First-principles data

formula	space group	system	functional	remark	result
lanthanum oxytelluride	I4/mmm	v_{La}	r2SCAN with HSE06 band edges	-	(0/1-) level relative to the valence band maximum 0.02 eV; (0/1-) level's depth below the conduction band minimum 2.76 eV; (1-/2-) level relative to the valence band maximum 0.07 eV; (1-/2-) level's depth below the conduction band minimum 2.71 eV; (2-/3-) level relative to the valence band maximum 0.15 eV; (2-/3-) level's depth below the conduction band minimum 2.63 eV
tungsten sulfoselenide	P6̄m2	v_{S}	r2SCAN+rVV10 with HSE06 band edges	-	(0/1-) level relative to the valence band maximum 0.95 eV; (0/1-) level's depth below the conduction band minimum 0.22 eV
SrTaF7	P21/m	O on F's site, site 4f at 0.19 0.08 0.64	HSE06	-	(2+/1+) level relative to the valence band maximum 1.57 eV; (2+/1+) level's depth below the conduction band minimum 6.27 eV; (1+/0) level relative to the valence band maximum 1.78 eV; (1+/0) level's depth below the conduction band minimum 6.07 eV; (0/1-) level relative to the valence band maximum 3.79 eV; (0/1-) level's depth below the conduction band minimum 4.05 eV
Ba₃ZnON₂	P4/mmm	Mn_{Zn}	r2SCAN with HSE06 band edges	further charges may be stable	(2+/1+) level relative to the valence band maximum 0.11 eV; (2+/1+) level's depth below the conduction band minimum 1.18 eV; (1+/0) level relative to the valence band maximum 0.71 eV; (1+/0) level's depth below the conduction band minimum 0.58 eV